{"compound": "Y7Rh3", "space_group": "P63mc", "method": "r²SCAN", "volume [A^3/atom]": 26}
{"compound": "Fe (110)–Nb2O5 (111) interface", "method": "r²SCAN+rVV10 with HSE06 band edges", "n-SBH [eV]": 0.42}
{"compound": "GaCoCe", "space_group": "C2/m", "method": "r²SCAN", "maximum ρλ over the transport axes [×10⁻¹⁶ Ω m²]": 32.5}
{"compound": "IrPt2Se6", "space_group": "C2/m", "method": "r²SCAN+rVV10", "K0 [GPa]": 55}
{"compound": "RhTlKF6", "space_group": "P312", "method": "r²SCAN + spin-orbit coupling", "Rh orbital magnetic moment (spin quantization axis along c) [μ_B]": 0.051, "F orbital magnetic moment (spin quantization axis along c) [μ_B]": 0.004, "m_orb(Rh) for M ∥ [1 −1 0] [μ_B]": 0.051, "m_orb(F) for M ∥ [1 −1 0] [μ_B]": 0.004}
{"compound": "ordered Ba0.8Ca0.2Se", "space_group": "R-3m", "method": "r²SCAN", "frequency of the lowest Γ-point optical mode (negative values denote imaginary frequencies) [1/cm]": 41.06}
{"compound": "AlNa3Te3", "space_group": "Pnma", "method": "r²SCAN+rVV10", "formation energy [eV/atom]": -1.0}
{"compound": "Al2V5", "space_group": "C2/m", "method": "PET-OMat-S (machine-learned potential)", "volume [A^3/atom]": 14}